Simulation summary

r2SCAN shifted to the HSE06 gap run on AcCrO4F in C2/m, no. 12 finished: refractive index at long wavelengths = 1.85, electronic permittivity = 3.44, refractive index at 589 nm = 1.91, birefringence at long wavelengths = 0.083, birefringence at 589 nm = 0.093, Abbe number = 20
r2SCAN+rVV10 shifted to the HSE06 gap run on RbHoSe4 in P4/nbm, no. 125 finished: refractive index at long wavelengths = 2.59, electronic permittivity = 6.73, refractive index at 589 nm = 2.88, birefringence at long wavelengths = 0.560, birefringence at 589 nm = 0.786, onset of direct absorption at 1 per μm = 2.42 eV